DFT results

HSE06 hybrid DFT run on TaPt3 (Pm-3m), +1% biaxial strain in the (110) plane finished: calculated E_gap = 0.0 eV
r2SCAN meta-GGA run on Cu2CdO4 (I41/amd) (remark: without LO-TO splitting) finished: ω_max(Γ) = 671 1/cm